MgCoH3 [R-3c]
functional: r2SCAN meta-GGA
magnetic moment: 0.00 μB per formula unit

Cs7RaHg4Ge4Te16 [F222]
functional: HSEsol
total magnetic moment: 0.00 μB per formula unit

antifluorite Mg2Sn [Fm-3m]
functional: HSE06 hybrid DFT
net magnetic moment: 0.00 μB/formula unit

V2Os3Si [P-3m1]
functional: r2SCAN meta-GGA
total magnetic moment per formula unit: 0.00 μB

AgF3 [C2/c]
functional: r2SCAN meta-GGA
total magnetic moment: 0.00 μB/formula unit

MgCrMoO4 [Imma]
functional: r2SCAN+U
total magnetic moment: 0.00 μB/formula unit

MnGa2WO8 [Cmmm]
functional: r2SCAN+U
magnetic moment: 0.00 μB per formula unit

Lu3BBi [Pm-3m]
functional: r2SCAN meta-GGA
magnetic moment: 0.00 μB/formula unit

Pt4ZnGaSi [P4/mmm]
functional: DFT (PBEsol)
net moment: 0.00 μB/formula unit

ThOI [P4/nmm]
functional: r2SCAN+rVV10
magnetic moment: 0.86 μB/formula unit

Ge2H6BrCl [Cm]
functional: r2SCAN+D4
total spin moment: 0.00 μB/formula unit

La2OSeF2 [P63/m]
functional: r2SCAN meta-GGA
magnetic moment per formula unit: 0.00 μB